Computed values

1. Zn3BN3 (space group P-6, No. 174): r2SCAN meta-GGA E_form -0.20 eV atom⁻¹
2. delafossite ScAgO2 (space group R-3m, No. 166), T = 300 K: r2SCAN meta-GGA 50% thermal conductivity accumulation frequency at 100 nm grain size 135 cm⁻¹, 90% thermal conductivity accumulation frequency at 100 nm grain size 312 cm⁻¹
3. AgAu4Zn4 (space group I4/m): r2SCAN meta-GGA reflectance at a wavelength of 450 nm 67 %, reflectance at a wavelength of 550 nm 73 %, reflectance at a wavelength of 633 nm 75 %, reflectance at a wavelength of 650 nm 77 %
4. RuTaSc (space group I4/mmm, No. 139): r2SCAN meta-GGA N(E_F) including spin-orbit coupling 0.67 per eV per atom, E_coh (SOC) 6.28 eV atom⁻¹
5. SnMnS4 (space group P2/m, No. 10): r2SCAN+rVV10 m*_DOS,h 3.5 m0, valence band effective density of states N_v at 300 K 1.7e+20 cm⁻³, E(VB) − E(VB−1) in the spin channel of the valence-band maximum 0.06 eV
6. VMg2SrF8 (space group Cmmm, No. 65): r2SCAN+U magnetic moment per atom 0.25 μ_B/atom
7. AlZn2PdIr2Zr3 (space group Amm2, No. 38): r2SCAN meta-GGA EFG V_zz (Pd) 6.10 ×10²¹ V/m², EFG asymmetry parameter η at the Pd site 0.47, magnitude of e²qQ/h at the Pd site 97.3 MHz, highest-frequency Pd NQR line 28.1 MHz, EFG V_zz (Zn) 2.69 ×10²¹ V/m², EFG asymmetry parameter η at the Zn site 0.40
8. Al2Cu5 (space group Cccm, No. 66): r2SCAN meta-GGA average Bader charge of Cu -0.62 e, average Bader charge of Al 1.55 e